First-principles data

Q: What does r2SCAN give for La2Rh4PdSb3 [#115]?
A: The average interband ε₂ between 800 and 2500 nm is 32.

Task: estimate the r²SCAN+U result for SrNiO2 [Cmcm].
Answer: modulus of rigidity 60 GPa and Young's modulus E 153 GPa

Q: What does r²SCAN + SOC give for electron carriers in thallium bismuth disulfide [#166] (remark: The undoped crystal's own electrons and holes change the coefficient by 10 μV/K or more up to 10¹⁹ per cm³ at 600 K and up to 10¹⁹ at 900 K, and the second set's often at heavier doping and lower temperature too. Those values hang on the gap, and on giving electrons and holes the same relaxation time. r2SCAN usually makes a gap too narrow. HSE06 gives these bands a gap of 0.27 eV)?
A: The (S²σ/τ)_max at room temperature is 5.2 ×10¹⁰ W/(m K² s), the (S²σ/τ)_max at T = 600 K is 20 ×10¹⁰ W/(m K² s) and the (S²σ/τ)_max at T = 900 K is 42 ×10¹⁰ W/(m K² s).

Task: estimate the HSE06 result for melilite-type Ba2MgGe2O7 (carriers: electrons).
Answer: effective mass m* of electrons along the axis of smallest mass from the HSE06 hybrid functional 0.42 m_0, largest principal electron effective mass (HSE06) 0.44 m_0, assured m*_DOS,e (HSE06) 0.42 m_0, HSE06 conduction-band complexity factor 1, assured HSE06 conduction-band complexity factor 1 and smallest HSE06 direct gap between the first and second conduction bands near the band edge 1.86 eV

Q: What does r²SCAN+rVV10 shifted to the HSE06 gap give for Pb3P2S8 [#198]?
A: The RI (long-wavelength limit) is 2.59, the electronic contribution to the dielectric constant is 6.68, the real refractive index (589 nm) is 2.77, the Abbe number Vd is 11, the optical absorption edge at 1 μm⁻¹ (direct transitions only) is 3.13 eV and the computed absorption onset energy minus bandgap is 0.12 eV.

Task: estimate the r2SCAN result for Be2SnSiAs4 [#82].
Answer: atomic volume 20.6 Å^3/atom

Task: estimate the r2SCAN result for CsK3Au2Bi2 [#6].
Answer: mean bond length between the Bi site and its 2 nearest neighbours 2.747 Å

Task: estimate the r²SCAN+rVV10 result for yttrium scandate (100) (Pnma) deposited on iridium oxide (100) (P4_2/mnm) (remark: this method missed its lab check).
Answer: film's through-thickness static dielectric constant κ 20.2

Q: What does r²SCAN + SOC give for electron carriers in SrGa2Sb2O7 [#155]?
A: The Seebeck coefficient at 600 K and a carrier concentration of 1e+18 cm⁻³ is -672 μV/K, the Seebeck coefficient at 600 K and a carrier concentration of 1e+19 cm⁻³ is -474 μV/K, the Seebeck coefficient at 600 K and a carrier concentration of 1e+20 cm⁻³ is -275 μV/K and the Seebeck coefficient at 600 K and a carrier concentration of 1e+21 cm⁻³ is -86 μV/K.

Q: What does r²SCAN+rVV10 give for Ba4Ge3S9Cl2 [#173]?
A: The Pugh ratio (K/G) is 2.21, the longitudinal acoustic velocity is 3.52 km/s, the transverse elastic wave velocity vt is 1.87 km/s, the mean sound velocity vm is 2.09 km/s, the ΘD is 206 K and the minimum phonon thermal conductivity is 0.44 W/mK.

Q: What does r²SCAN with HSE06's shift give for non-crystalline Ta0.43Hf0.32Zr0.25Ox (remark: a learned potential made the glass)?
A: The computed optical gap E_opt from Tauc extrapolation is 4.778 eV and the optical constant n at 633 nm is 2.132.

Q: What does r²SCAN+U give for MgMnTi(PO4)3 [#9]?
A: The Mn quadrupolar coupling magnitude is 60.8 MHz, the highest-frequency Mn NQR line is 17.6 MHz, the Vzz(Ti) is -0.83 ×10²¹ V/m², the asymmetry parameter of the electric field gradient at Ti is 0.78, the Ti quadrupolar coupling magnitude is 4.99 MHz and the highest-frequency Ti NQR line is 0.998 MHz.

Task: estimate the r2SCAN result for NbV2Au2 [I4/mmm].
Answer: Nb–V nearest-neighbor distance 2.75 Å and V–Au nearest-neighbor distance 2.75 Å

Q: What does r2SCAN give for Rh6PdPt [#12]?
A: The Vzz(Pd) is 0.24 ×10²¹ V/m², the asymmetry parameter of the electric field gradient at Pd is 0.69, the Pd quadrupolar coupling magnitude is 3.79 MHz and the highest-frequency Pd NQR line is 1.06 MHz.

Q: What does r2SCAN give for α-lanthanum disulphide [#14]?
A: The C46 is 2.8 GPa.

Task: estimate the r²SCAN + SOC result for Ag2MgInF7 weberite.
Answer: valence-band spin splitting Δv 0.00 meV, spin-splitting coefficient αVB 0.00 eV Å, conduction-band spin splitting 0.00 meV and spin-splitting coefficient αCB 0.00 eV Å

Q: What does optB88-vdW give for Mo8Co5Ir3 [Fmm2]?
A: The near-Fermi-level density of states (DOS, window half-width ≈ 0.4 eV) is 0.926 states/eV per atom.

Task: estimate the r2SCAN result for CaSc3Pd8 [#160].
Answer: computed E_gap 0.00 eV

Task: estimate the r²SCAN+rVV10 result for BaAg2SiSe4 [#23].
Answer: Pugh ratio (K/G) 2.51, longitudinal acoustic velocity 3.42 km/s, transverse elastic wave velocity vt 1.74 km/s, mean sound velocity vm 1.95 km/s, ΘD 197 K and minimum phonon thermal conductivity 0.44 W/mK

Q: What does r2SCAN give for the 193Ir Mössbauer spectrum of Y2RhIr3 [R-3m]?
A: The Ir Mössbauer shift δ (w.r.t. Ir metal) is 1.17 mm/s.

Q: What does PET-MAD-S 1.6 (machine-learned potential) give for Ra2SH2 [#139] (remark: without LO-TO splitting)?
A: The highest-frequency Γ mode without LO–TO splitting is 807 cm⁻¹.

Task: estimate the r2SCAN result for BaSi2P2 [#105] (at T = 600 K).
Answer: cutoff frequency for 50% of the phonon heat transport in 100 nm grains 47 cm⁻¹ and cutoff frequency for 90% of the phonon heat transport in 100 nm grains 191 cm⁻¹

In the lab, GeSe (Pnma) shows a formation enthalpy of -50.3 kJ/mol (298.15 K).
Q: What does r²SCAN+rVV10 give for GeSe [C2/m]?
A: The formation energy from the elements is -0.16 eV atom⁻¹.

Task: estimate the r2SCAN result for Ti5Ta5Si6 [Amm2].
Answer: electronic density of states at the Fermi level N(EF) 0.70 per eV per atom